DFT results

Task: estimate the GGA-PBE result for AlP (F-43m, no. 216) (using the AlAs cell parameters).
Answer: static dielectric constant 11
When unstrained AlP (zincblende, F-43m) is measured, the static permittivity is 9.8 (298 K).

Q: What does GGA-PBEsol give for ScB$_{2}$AlN$_{4}$ (P-42m, no. 111)?
A: The static dielectric constant is 15.

Task: estimate the LDA result for t-HfO$_{2}$.
Answer: static dielectric constant 45
Measurements on HfO2 (phase not stated) find a static permittivity of 24.

Task: estimate the GGA-PBEsol result for Ta$_{2}$CaO$_{6}$ (P-31m, no. 162).
Answer: static dielectric constant 20
Experimentally, Ta2CaO6 (phase not stated) has a static permittivity of 21.2 (ceramic, microwave frequency).